Computed values

DFT (PBEsol) run on monoclinic CdO6V2 [C2/m] finished: volume of the unit cell = 250.7 Å³, number of formula units Z = 2, volume per atom = 13.93 Å³
DFT (PBEsol) run on triclinic C4Si2TaZr [P1] finished: conventional cell volume = 194.4 Å³, number of atoms in the cell = 16
r²SCAN+rVV10 run on monoclinic C12H9ClN2O4S [Cc] finished: volume of the unit cell (116 atoms) = 1225 Å³
EAM (force field) run on Pt2CuAl [P4/mmm] (remark: doubtful: it relaxed to a cell whose proportions differ from the given one's by over 8%) finished: unit cell volume (4 atoms) = 55.98 Å³
r²SCAN+rVV10 run on orthorhombic AlNO4 [Pca21] finished: conventional cell volume (24 atoms) = 251.8 Å³, volume per atom = 10.49 Å³
r²SCAN+rVV10 run on cubic NaSbTe3Tl2 [P213] finished: unit cell volume = 945.0 Å³, number of atoms in the cell = 28
DFT (r2SCAN) run on monoclinic ordered Ge0.5Si0.5O2 [P21/c] finished: cell volume V (12 atoms) = 102.3 Å³
WC run on tetragonal AuCaSbSr [I-4m2] finished: unit cell volume = 219.4 Å³, number of atoms in the cell = 8
MACE-MPA-0+D3(BJ) (machine-learned potential) run on ZnAl2SnN4 [I-4] finished: unit cell volume (Z = 2) = 191.1 Å³, volume per atom = 11.94 Å³
DFT (PBE) run on rhombohedral B4NPSb2 [R3m] finished: volume of the unit cell (hexagonal axes, 24 atoms) = 335.9 Å³, volume per atom = 14.00 Å³
hybrid DFT (HSE06) run on Heusler Rh2MnGe [Fm-3m] finished: unit cell volume = 220.3 Å³, number of atoms in the cell = 16
SevenNet-l3i5 (machine-learned potential) run on SnSi3O8 [Fmm2] finished: unit cell volume = 974.7 Å³, number of atoms in the cell = 48
HSEsol+SOC run on tetragonal Au2Ga2Sr [P4/nmm] finished: unit-cell volume = 206.8 Å³, number of atoms in the cell = 10
HISS run on orthorhombic Ge2Ru4Si2TaZr2 [Immm] finished: unit cell volume = 337.4 Å³, number of formula units Z = 2
DFT (r2SCAN) run on monoclinic Al7Cu4Y3 [C2/m] finished: volume of the conventional unit cell (Z = 2) = 492.2 Å³, volume per atom = 17.58 Å³
DFT (PBEsol) run on D03 Fe3Si finished: unit cell volume = 169.1 Å³, number of atoms in the cell = 16